r²SCAN+U gives GdNi2O4 (Fd-3m, no. 227) a colour CIELAB (L*) of 54, a colour CIELAB (a*) of 7, a colour CIELAB (b*) of 44 and a colour CIELAB (C*) of 45. r2SCAN predicts that LiLaOS (P4/nmm) has a field gradient Vzz (Li) of 0.008 ×10²¹ V/m², a field gradient's asymmetry (Li) of 0.00, a quadrupole coupling size (Li) of 0.0075 MHz, a highest NQR line (Li) of 0.0038 MHz, a field gradient Vzz (La) of 8.88 ×10²¹ V/m² and a field gradient's asymmetry (La) of 0.00. B3LYP gives rutile GeO2 (shear strain of +4.5% between the [001] and [110] directions) a lowest optical phonon at the zone centre (negative if imaginary) of 175.9 cm⁻¹. r2SCAN predicts that Ca2Ni2Rh (Immm, no. 71) has a highest phonon energy of 31 meV. r2SCAN predicts that MnFeAl (P6_3/mmc, no. 194) has a bulk modulus of 136 GPa. r²SCAN with spin–orbit coupling predicts that YAuOSe (P4/nmm) has a r2SCAN gap with the coupling of 0.69 eV. r2SCAN predicts that Gd2ReO5 (P4/n, no. 85) (remark: without LO-TO splitting) has a highest zone-center phonon frequency of 780 cm⁻¹. r2SCAN predicts that NaSr4B3N6 (Im-3m, no. 229) (300 K) has a frequency below which heat is carried in 100 nm grains (50%) of 77 cm-1 and a frequency below which heat is carried in 100 nm grains (90%) of 171 cm-1. r²SCAN+rVV10 gives Ta2Bi2O (P1, no. 1) a volume of 23.1 Å³ per atom. r2SCAN predicts that LaMgAl4 (P6/mmm, no. 191) has an elastic constant (C11) of 122 GPa, an elastic constant (C12) of 64.2 GPa, an elastic constant (C13) of 29.7 GPa, an elastic constant (C33) of 118 GPa and an elastic constant (C44) of 50.1 GPa. r2SCAN gives Sr8Fe3N8(010) (C2/m, no. 12) a surface energy of 0.73 J/m². LAK predicts that La2BCl (R-3m, no. 166) has a computed band gap of 0.00 eV. r2SCAN gives the (100) surface of CsCl-type LuCd (Pm-3m) (ending in Cd over Lu) a work function of 4.00 eV. r2SCAN gives AuInF6 (P41212) a distance to the next valence band of 0.00 eV. r²SCAN+U predicts that usovite-type Ba2CaCuFe2F14 has a net magnetic moment of 0.45 μB per atom. r2SCAN gives CaIrPtGe2 (I-4m2) a resistivity times mean free path along worst axis of 19.8 ×10⁻¹⁶ Ω m². r2SCAN gives Y7O6F9 (C2, no. 5) an electron mass (along c) of 1.7 m_e, an electron mass (along b) of 1.9 m_e and an electron mass (along a) of 8.5 m_e. rVV10 predicts that P8Se3S (P1) has a formation energy of 0.00 eV per atom. r²SCAN shifted to the HSE06 gap predicts that Ba3Sr3PuO8 (R-3m, no. 166) has a refractive index at 589 nm (across c) of 1.84 and a refractive index at 589 nm (along c) of 1.89. r2SCAN gives PtAgAu4 (Cmc2_1, no. 36) a resistivity times mean free path along worst axis of 14.8 ×10⁻¹⁶ Ω m². r2SCAN gives Hf2Fe3Pt (P6_3/mmc, no. 194) a unscreened plasma energy of free electrons of 2.03 eV, a least unscreened plasma energy over polarisations of 1.93 eV, a lowest plasmon of 16.82 eV, a plasmonic quality −ε1/ε2 at 633 nm of 0.04, a sunlight absorbed by an opaque piece of 38 % and a daylight through a 10 nm film of 18 %. r2SCAN gives MgNiIn4 (Cmcm, no. 63) a unscreened plasma energy of free electrons of 5.27 eV, a least unscreened plasma energy over polarisations of 4.34 eV, a lowest plasmon of 11.97 eV, a plasmonic quality −ε1/ε2 at 633 nm of 0.60, a sunlight absorbed by an opaque piece of 27 % and a daylight through a 10 nm film of 14 %. r2SCAN predicts that AgTiMoO6 (P1, no. 1) has a mean Bader charge (Ag) of 1.16 e, a mean Bader charge (Ti) of 2.29 e, a mean Bader charge (Mo) of 2.82 e and a mean Bader charge (O) of -1.05 e. r2SCAN predicts that Al5P4As (Imm2, no. 44) (P = 4 GPa) has a lowest optical phonon at the zone centre (negative if imaginary) of 93.26 cm⁻¹, a mean lattice thermal conductivity at 300 K of 51.27 W/(m K) and a mean lattice thermal conductivity at 300 K with a single isotope of each element of 51.27 W/(m K).